Simulation summary

Compound  Symmetry  Method  Remark  Total magnetic moment per formula unit [μB]
NaLaSb2  P63/mmc  r2SCAN+rVV10  -  0.00
As7In8Sb  F-43m  r2SCAN+rVV10  -  0.00
Al6Co2Cu3Rh  Cmmm  PBEsol  doubtful  0.42
Al2CuTc  P4/mmm  r2SCAN  -  0.00
GaO3Sb  Pc  r2SCAN  -  0.00
Al3Li3MnO7  P21  r2SCAN+U  -  0.00
yttrium disulfide  C2/m  r2SCAN  -  0.00
BaMn(SO4)2  R-3  r2SCAN+U  -  5.00